Calculations on the Fd-3m silicon(110)/Ia-3 scandium oxide (110) heterojunction with r²SCAN+rVV10 with HSE06 band edges yield a VBM of Si relative to Sc2O3 of 3.55 eV and a CBM of Si relative to Sc2O3 of -1.02 eV.
With r²SCAN+rVV10 with HSE06 band edges, we obtain for substitutional Mn on the Si site in silicon(IV) selenide [P2_1/c] (4e (0.12, 0.06, 0.12), under optimal growth conditions for forming this defect) a formation energy at the VBM for charge state -1 of 2.46 eV and a formation energy at the VBM for charge state -2 of 4.90 eV.
Calculations on the (100) Te2SeO7 surface [Pmn2_1] (terminated by O (out of TeO) over Te (out of TeO), O, SeO3, O, TeO, TeO and O) with r²SCAN+rVV10 yield an outward displacement of the outermost O atoms relative to the slab centre of -0.01 Å.
With HSE06, we obtain for TaPt2Cu [I4/mmm] a theoretical bandgap energy of 0.0 eV.